CrNi$_{15}$Al$_4$ [P4/mmm, tetragonal] by DFT-r2SCAN -> rigidity modulus 103 GPa, elastic modulus 264 GPa, lateral contraction ratio ν 0.28, crystallographic density D$_x$ 7.90 g/cc, bulk modulus B 202 GPa, universal anisotropy 1.1
(130) rubidium hydroxide surface [Cmc2$_1$, orthorhombic], terminated by RbH over O by DFT-r2SCAN -> specific surface energy 0.32 J/m2
sarcopside Fe3(PO4)2 [P21/c] by r2SCAN+U -> Weiss constant θ -46 K
SrLa$_2$Co [R3m, rhombohedral] by DFT-r2SCAN -> rigidity modulus 8 GPa, elastic modulus 21 GPa